- beta-BiNbO$_{4}$, interstitial Nb: DD-RSH-CAM (remark: further charges may be stable) (4+/5+) charge transition level above the VBM 2.87 eV, (4+/5+) charge transition level below the CBM 1.58 eV, (3+/4+) charge transition level above the VBM 3.23 eV, (3+/4+) charge transition level below the CBM 1.23 eV, (+/3+) charge transition level above the VBM 3.36 eV, (+/3+) charge transition level below the CBM 1.09 eV
- Co2Rh2Ir3 (C2/m): DFT (r2SCAN) free-carrier plasma frequency 4.43 eV, root-mean-square Fermi velocity 3.17 ×10⁵ m/s, ρ$_{0λ}$ product 8.69 ×10⁻¹⁶ Ω m², minimum plasma frequency 3.10 eV, largest principal plasma frequency 6.02 eV, ρ × λ (best axis) 5.09 ×10⁻¹⁶ Ω m²
- hexagonal Zn$_{4}$InGaO$_{7}$ (P6$_{3}$/mmc): r²SCAN+SOC thermopower of the undoped material at 900 K assuming DOS-proportional scattering -810 uV/K
- monoclinic Cd$_{2}$Si$_{2}$PSbAs$_{2}$ (C2): SG4 G$_{VRH}$ 29.57 GPa, E$_{VRH}$ 77.33 GPa, maximum zone-centre vibrational frequency of the computational cell 456.5 1/cm, formation energy referenced to the C2 phases of Cd$_{2}$Si$_{2}$PAs$_{3}$ and Cd$_{2}$Si$_{2}$PSb$_{3}$ 6.211 meV atom⁻¹, ν (Hill average) 0.308, polycrystalline P-wave velocity 4.611 km s⁻¹